Computed values

compound, symmetry, case, method, remark, unpaired electrons (charge 0), unpaired electrons (charge -1), unpaired electrons (charge -2)
YCo3O6, "C2/m, no. 12", Co antisite on the Y site, r²SCAN with HSE06 band edges, further charges may be stable, 4, 3, 2